1. Sc$_{2}$SnTe$_{4}$ (#12): vdW-DF3-opt2 magnetic moment per formula unit 0.00 μB